First-principles data

1. BaSrPb2Br8 [No. 47]: r2SCAN r2SCAN band gap before spin-orbit correction 3.04 eV